Simulation summary

GaAl3Ru4V4Nb4 (space group P-43m) by r²SCAN => cell volume V 240.9 Å³, number of formula units Z 1
γ-TaNO by GGA-PBEsol => cell volume V (Z = 8) 321.5 Å³, volume per atom 13.40 Å³